Computed values

formula	symmetry	theory	unit cell volume (6 atoms) [Å³]
SrMgAu2Al2	P-3m1	GGA-PBEsol	127.7